First-principles data

GGA-PBEsol run on ordered Sc2CS0.5Se0.5 (No. 187), (11-20) facet, thickness t = 5.2 Å finished: surface energy σ = 1.84 J m⁻²
r²SCAN run on Cu1 F1 Nb1 O3 (No. 2), (010) facet, outermost layer O, subsurface Cu finished: surface energy σ = 0.54 J m⁻²
r2SCAN+rVV10 run on NaCl-type cesium hydride, (100) facet, outermost layer CsH, subsurface CsH finished: surface energy σ = 0.17 J m⁻²
PET-OMat-S (machine-learned potential) run on C1 Hf2 N1 Zr2 (No. 65), (100) facet, thickness t = 3.8 Å finished: surface energy σ = 1.88 J m⁻²